First-principles data

## BaTaN2 (R-3m)
r²SCAN results
unit cell volume (hexagonal axes): 173.3 Å³
number of atoms in the cell: 12
volume per atom: 14.45 Å³

## ordered In0.4Ga0.6N (No. 119)
PET-OMat-S+D3(BJ) (machine-learned potential) results
cell volume V (20 atoms): 262.0 Å³

## YScSe (P4/nmm)
MACE-MPA-0 (machine-learned potential) results
conventional cell volume (6 atoms): 132.3 Å³

## Cu4NaS4 (No. 164)
GGA-PBEsol results
volume of the unit cell: 147.2 Å³
number of atoms in the cell: 9

## TaTi (No. 59)
GGA-PBE results
volume of the conventional unit cell: 71.71 Å³
number of formula units Z: 2

## BaHfO2S (No. 123)
CHGNet 0.3.0 (machine-learned potential) results
volume of the unit cell (5 atoms): 91.90 Å³

## LaP2Zr (No. 166)
GGA-PBEsol results
unit cell volume (hexagonal axes, Z = 3): 259.5 Å³

## TiYSc2O6 (R32)
r²SCAN results
unit cell volume (hexagonal axes, 30 atoms): 367.6 Å³
volume per atom: 12.25 Å³